Simulation summary

PBEsol run on Au4Si (I-42m), -4.5% uniaxial strain along [110], other dimensions held (remark: without LO-TO splitting) finished: top optical phonon = 363 cm-1